First-principles data

crystal; symmetry; functional; unit cell volume [Å³]; number of formula units Z; volume per atom [Å³]
hexagonal ZnCuSi; P-62m, #189; GGA-PBEsol; 124.5; 3; 13.84